Simulation summary

- Al4CON2 (I-42m), (101) surface, ending in half a plane of O over Al, from the bulk band edges: HSE surface electron affinity 2.85 eV
- tetragonal BeCdGe2As4 (I-4), (001) surface, outermost layer a half layer of As, subsurface BeGe, from the bulk band edges: HSE surface electron affinity 4.44 eV
- LTO La2NiO4, (110) surface, outermost layer a half layer of Ni, subsurface La, from the bulk band edges: HSE surface electron affinity 0.25 eV
- monoclinic Mg2PdF8 (C2/m), (11-1) surface, outermost layer F, subsurface F, from the bulk band edges: r²SCAN surface electron affinity 7.83 eV